{"formula": "PmRb3Sb2Te6", "sg": "C2/m", "xc": "r²SCAN+rVV10", "m*_h,a [m0]": 0.46, "b-axis hole mass m_h,b [m0]": 0.51, "effective hole mass along the ab-plane normal [m0]": 39}
{"formula": "PbCaSe2", "sg": "P4/mmm", "xc": "AFQMC on cohesion (with the RPA's size correction)", "AFQMC atomization energy per atom [eV/atom]": 4.04, "fraction of the cohesive energy due to electron correlation [%]": 39.4}